RbLiP2O6 in Fdd2 by r²SCAN -> c-axis hole effective mass 19 m_0, mh* along a 28 m_0, b-axis hole mass mh,b 31 m_0